DFT results

## Y3Mg3CuAg2 (P-62m)
DFT (r2SCAN) results
energy above the ground-state hull: 0.0 meV per atom
cohesive energy: 3.27 eV atom⁻¹
total density of states (TDOS) at E<sub>F</sub>: 0.79 per eV per atom
bare linear specific-heat coefficient γ<sub>b</sub>: 16.74 mJ/(mol K²)
volumetric mass density: 5.01 g/cm^3